| compound | space group | functional | result |
|---|---|---|---|
| tetragonal NbMnPd₆ | P4/mmm | MACE-MPA-0 (machine-learned potential) | cell volume (8 atoms) 124.2 Å³ |
| Ti2Mo3WC3 | P3m1 | SOGGA | volume of the unit cell (9 atoms) 110.0 Å³ |
| trigonal CuRh₂O₃ | P3m1 | r²SCAN+U | conventional cell volume 71.58 Å³; number of formula units Z 1 |
| tetragonal Rb₂PbSnBr₆ | P4/mmm | PET-OMat-S+D3(BJ) (machine-learned potential) | cell volume (Z = 1) 400.8 Å³ |
| cubic spinel ZnIn₂O₄ | - | r²SCAN | cell volume V (Z = 8) 711.8 Å³ |
| A-type Eu₂O₃ | - | r²SCAN | volume of the conventional unit cell (Z = 1) 71.62 Å³ |
| orthorhombic TlBaF₅ | Pnma | r²SCAN+rVV10 | volume of the unit cell (28 atoms) 406.6 Å³ |
| orthorhombic BaIn₂Se₄ | Fddd | HSE | unit cell volume 7197 Å³; number of atoms in the cell 224; volume per atom 32.13 Å³ |
| hexagonal Nb₃MoN₄ | P-6m2 | GGA-PBE | conventional cell volume (8 atoms) 85.94 Å³ |
| α-Pb₃V₂O₈ | C2 | r²SCAN | unit cell volume (Z = 2) 397.8 Å³ |
| pyrochlore Lu₂Ti₂O₇ | Fd-3m | PET-OMAD-S+D3(BJ) (machine-learned potential) | cell volume V 986.8 Å³; number of formula units Z 8 |
| tetragonal In₂PAs | P-4m2 | DFT-LDA | conventional cell volume 104.9 Å³; number of formula units Z 1 |